First-principles data

Crystal, Space group, Theory, Unscreened plasma energy of free electrons [eV], Least unscreened plasma energy over polarisations [eV], Lowest plasmon [eV], Plasmonic quality −ε1/ε2 at 633 nm, Sunlight absorbed by an opaque piece [%], Daylight through a 10 nm film [%]
Ba-Ag-Zn compound Ba2AgZn3, "Cm, #8", r²SCAN, 3.58, 3.34, 9.91, 0.15, 37, 26